Computed values

When trigonal Sn(OH)Br (P3) is calculated with r2SCAN+rVV10, the volume of the conventional unit cell (12 atoms) is 230.6 Å³ and the volume per atom is 19.22 Å³. We ran DFT (r2SCAN) on tetragonal Zr4MoIr3 (I4/mmm) and found that its unit-cell volume is 285.8 Å³ and its number of formula units Z is 2.